First-principles data

* FeSi in Pm-3m: rMS-RPBEl volume of the conventional unit cell 20.58 Å³, number of atoms in the cell 2